Calculated properties

r²SCAN predicts that MgNa2Sn (P63/mmc) (T = 300 K) has a lattice thermal conductivity within one 100 nm grain (a) of 2.2 W/(m K), a lattice thermal conductivity within one 100 nm grain (b) of 2.2 W/(m K) and a lattice thermal conductivity within one 100 nm grain (c) of 1.1 W/(m K).
r²SCAN gives Ag2F8Mg (P21/c) (T = 600 K) a lattice thermal conductivity within one 100 nm grain (a) of 1.4 W/(m K), a lattice thermal conductivity within one 100 nm grain (b) of 0.62 W/(m K) and a lattice thermal conductivity within one 100 nm grain (c) of 1.3 W/(m K).
r²SCAN predicts that LaOSbZn (P4/nmm) (T = 600 K) has a lattice thermal conductivity within one 100 nm grain (a) of 2.0 W/(m K), a lattice thermal conductivity within one 100 nm grain (b) of 2.0 W/(m K) and a lattice thermal conductivity within one 100 nm grain (c) of 0.54 W/(m K).
r2SCAN+U gives Ba3CoRu2O9 (Cmcm) (at 600 K) a lattice thermal conductivity within one 100 nm grain (a) of 1.6 W/(m K), a lattice thermal conductivity within one 100 nm grain (b) of 1.7 W/(m K) and a lattice thermal conductivity within one 100 nm grain (c) of 1.6 W/(m K).
r²SCAN gives GaInS2Se2Zn (C2) (T = 600 K) a lattice thermal conductivity within one 100 nm grain (a) of 1.9 W/(m K), a lattice thermal conductivity within one 100 nm grain (b) of 2.6 W/(m K) and a lattice thermal conductivity within one 100 nm grain (c) of 2.0 W/(m K).
r²SCAN gives Cr2NiS4 (C2/m) (T = 600 K) a lattice thermal conductivity within one 100 nm grain (a) of 1.7 W/(m K), a lattice thermal conductivity within one 100 nm grain (b) of 3.1 W/(m K) and a lattice thermal conductivity within one 100 nm grain (c) of 2.4 W/(m K).
r2SCAN+U gives FeIn2TeO8 (Cmmm) (at 600 K) a lattice thermal conductivity within one 100 nm grain (a) of 5.3 W/(m K), a lattice thermal conductivity within one 100 nm grain (b) of 3.5 W/(m K) and a lattice thermal conductivity within one 100 nm grain (c) of 4.8 W/(m K).
r2SCAN+rVV10 gives MgSe2Zn (Pmn21) (T = 300 K) a lattice thermal conductivity within one 100 nm grain (a) of 7.5 W/(m K), a lattice thermal conductivity within one 100 nm grain (b) of 5.6 W/(m K) and a lattice thermal conductivity within one 100 nm grain (c) of 5.7 W/(m K).
r²SCAN predicts that SrAl4Sb2O12 (I4/m) (at 600 K) has a lattice thermal conductivity within one 100 nm grain (a) of 2.4 W/(m K), a lattice thermal conductivity within one 100 nm grain (b) of 2.4 W/(m K) and a lattice thermal conductivity within one 100 nm grain (c) of 3.3 W/(m K).
r²SCAN gives LaAlO3 (lanthanum aluminum oxide) (Cmcm) (T = 600 K) a lattice thermal conductivity within one 100 nm grain (a) of 1.6 W/(m K), a lattice thermal conductivity within one 100 nm grain (b) of 1.7 W/(m K) and a lattice thermal conductivity within one 100 nm grain (c) of 2.2 W/(m K).
r²SCAN predicts that CuCdGaS3 (Cm) (at 600 K) has a lattice thermal conductivity within one 100 nm grain (a) of 1.5 W/(m K), a lattice thermal conductivity within one 100 nm grain (b) of 2.1 W/(m K) and a lattice thermal conductivity within one 100 nm grain (c) of 1.4 W/(m K).
r2SCAN+rVV10 predicts that Cs2Li2ThTe4 (C2/m) (at 300 K) has a lattice thermal conductivity within one 100 nm grain (a) of 0.85 W/(m K), a lattice thermal conductivity within one 100 nm grain (b) of 1.3 W/(m K) and a lattice thermal conductivity within one 100 nm grain (c) of 0.67 W/(m K).
r2SCAN+rVV10 gives Ba2Cd2Sb3 (C2/m) (T = 300 K) a lattice thermal conductivity within one 100 nm grain (a) of 0.81 W/(m K), a lattice thermal conductivity within one 100 nm grain (b) of 1.2 W/(m K) and a lattice thermal conductivity within one 100 nm grain (c) of 0.91 W/(m K).
r²SCAN predicts that Li2S4SnSr (I-42m) (T = 300 K) has a lattice thermal conductivity within one 100 nm grain (a) of 2.1 W/(m K), a lattice thermal conductivity within one 100 nm grain (b) of 2.1 W/(m K) and a lattice thermal conductivity within one 100 nm grain (c) of 1.6 W/(m K).
r²SCAN predicts that BClMg2N2 (Pbca) (T = 600 K) has a lattice thermal conductivity within one 100 nm grain (a) of 1.3 W/(m K), a lattice thermal conductivity within one 100 nm grain (b) of 1.6 W/(m K) and a lattice thermal conductivity within one 100 nm grain (c) of 1.6 W/(m K).
r²SCAN predicts that LaLuO3 (lanthanum lutetium oxide) (R-3) (T = 600 K) has a lattice thermal conductivity within one 100 nm grain (a) of 2.6 W/(m K), a lattice thermal conductivity within one 100 nm grain (b) of 2.6 W/(m K) and a lattice thermal conductivity within one 100 nm grain (c) of 2.1 W/(m K).
r2SCAN+rVV10 predicts that AgAuS2 (C2/m) (T = 600 K) has a lattice thermal conductivity within one 100 nm grain (a) of 0.51 W/(m K), a lattice thermal conductivity within one 100 nm grain (b) of 2.5 W/(m K) and a lattice thermal conductivity within one 100 nm grain (c) of 1.4 W/(m K).
r²SCAN predicts that S3VY (Pnma) (T = 300 K) has a lattice thermal conductivity within one 100 nm grain (a) of 2.5 W/(m K), a lattice thermal conductivity within one 100 nm grain (b) of 2.1 W/(m K) and a lattice thermal conductivity within one 100 nm grain (c) of 1.8 W/(m K).
r2SCAN+U gives InO8P2V (C2/m) (T = 600 K) a lattice thermal conductivity within one 100 nm grain (a) of 3.2 W/(m K), a lattice thermal conductivity within one 100 nm grain (b) of 5.4 W/(m K) and a lattice thermal conductivity within one 100 nm grain (c) of 3.3 W/(m K).
r2SCAN+rVV10 predicts that Ga4MgMnSe8 (C2) (T = 600 K) has a lattice thermal conductivity within one 100 nm grain (a) of 1.6 W/(m K), a lattice thermal conductivity within one 100 nm grain (b) of 2.4 W/(m K) and a lattice thermal conductivity within one 100 nm grain (c) of 1.6 W/(m K).
r²SCAN gives HfO8Si2Zr (I-4m2) (T = 600 K) a lattice thermal conductivity within one 100 nm grain (a) of 5.8 W/(m K), a lattice thermal conductivity within one 100 nm grain (b) of 5.8 W/(m K) and a lattice thermal conductivity within one 100 nm grain (c) of 6.4 W/(m K).
r2SCAN+U predicts that Ca2FeMnO5 (Pnma) (T = 600 K) has a lattice thermal conductivity within one 100 nm grain (a) of 2.3 W/(m K), a lattice thermal conductivity within one 100 nm grain (b) of 2.1 W/(m K) and a lattice thermal conductivity within one 100 nm grain (c) of 2.4 W/(m K).
r2SCAN+rVV10 gives GeHg2O4 (Fddd) (T = 600 K) a lattice thermal conductivity within one 100 nm grain (a) of 1.2 W/(m K), a lattice thermal conductivity within one 100 nm grain (b) of 0.71 W/(m K) and a lattice thermal conductivity within one 100 nm grain (c) of 2.3 W/(m K).
r²SCAN predicts that Sr2GdRuO6 (P21/c) (at 300 K) has a lattice thermal conductivity within one 100 nm grain (a) of 2.2 W/(m K), a lattice thermal conductivity within one 100 nm grain (b) of 2.2 W/(m K) and a lattice thermal conductivity within one 100 nm grain (c) of 2.2 W/(m K).